DFT results

| crystal | space group | case | method | result |
|---|---|---|---|---|
| PbN₂I₂ | #12 | - | r2SCAN+rVV10 | formation enthalpy -0.44 eV/atom |
| Ba₃As₂Sb | #189 | - | GGA-PBEsol | formation enthalpy -1.03 eV/atom |
| Ba₂Sn₂Bi | #65 | - | r2SCAN+rVV10 | density of states at the Fermi level with spin-orbit coupling 0.34 per eV per atom |
| Ca₂Zr₃O₈ | #12 | V_Zr, site 2a at 0 0 0, in the growth that favours it most | r2SCAN with HSE06 band edges | formation energy at the VBM for charge state +4 2.09 eV; formation energy at the VBM for charge state +3 3.05 eV; formation energy at the VBM for charge state +1 5.21 eV; formation energy at the VBM for charge state -1 7.84 eV; formation energy at the VBM for charge state -3 11.96 eV; formation energy at the VBM for charge state -4 14.34 eV |
| (110)-oriented MgTiAu₄ surface | #123 | 7.2 Å film | r2SCAN meta-GGA | calculated energy band gap 0.00 eV |
| MnIn₂TeO₈ | #65 | - | r2SCAN+U | Vzz at the Mn nucleus -10.7 ×10²¹ V/m²; quadrupole asymmetry parameter for manganese 0.25; abs(CQ) for Mn 85.5 MHz; max. NQR freq. (Mn) 25.3 MHz; Vzz at the In nucleus 11.3 ×10²¹ V/m²; quadrupole asymmetry parameter for indium 0.11 |
| platinum ditelluride | - | Sn_Pt in a sheet, 1 in 12 | r2SCAN meta-GGA | calculated widest DOS gap near the Fermi level EF 0.809 eV; calculated ε(lowest unoccupied) − ε(highest occupied) 0.809 eV |
| Ca₂Ge₃O₈ | #166 | - | r2SCAN meta-GGA | magnetization M 0.00 μ_B/atom |
| FeGeSe | P21/c | - | r2SCAN meta-GGA | Vzz at the Fe nucleus 8.59 ×10²¹ V/m²; quadrupole asymmetry parameter for iron 0.95; Vzz at the Ge nucleus -23.6 ×10²¹ V/m²; quadrupole asymmetry parameter for germanium 0.10; abs(CQ) for Ge 112 MHz; max. NQR freq. (Ge) 18.6 MHz |
| Nb5RhIr4 | P4/mmm | - | r2SCAN meta-GGA | Vzz at the Rh nucleus 4.26 ×10²¹ V/m²; quadrupole asymmetry parameter for rhodium 0.00 |
| W₂Ru₆B | #225 | - | r2SCAN meta-GGA | g(EF) 0.38 per eV per atom |
| SrAuAl₆ | #123 | - | r2SCAN meta-GGA | maximum phonon energy 48 meV |
| C₁₂H₂₄MnN₆O₈ | #2 | - | r2SCAN+rVV10 | Curie–Weiss temperature -1.6 K |
| AlTaO4 | F-43m | - | r2SCAN+D3(BJ)-ATM | lowest optical phonon frequency at Γ (imaginary shown as negative) 37.41 1/cm; orientationally averaged electronic relative permittivity εr,∞ 2.142; long-wavelength index of refraction (isotropic average) 1.464; linear birefringence (e-ray index minus o-ray index) 0.000 |
| Y₅Si₃N₉ | #64 | - | r2SCAN meta-GGA | magnetization M 0.00 μ_B/atom |
| BaScAgS2Se | Cmcm | at 1 GPa | HSE06 hybrid DFT | calculated smallest valence-to-conduction band gap at the same k-point 2.093 eV |